{"compound": "MoSeCl₃", "space_group": "C2/c", "method": "r²SCAN+U+rVV10", "constant-volume heat capacity at 50 K [J/(mol K)]": 34.0, "constant-volume heat capacity at 100 K [J/(mol K)]": 72.5, "constant-volume heat capacity at 200 K [J/(mol K)]": 105.0, "constant-volume heat capacity at 298 K [J/(mol K)]": 115.0, "constant-volume heat capacity at 600 K [J/(mol K)]": 122.0, "constant-volume heat capacity at 1000 K [J/(mol K)]": 124.0}
{"compound": "AlZnCo₂Rh₂Ti₂", "space_group": "P4̄m2", "method": "PBEsol+DMFT", "γ [mJ/(mol K²)]": 15.088}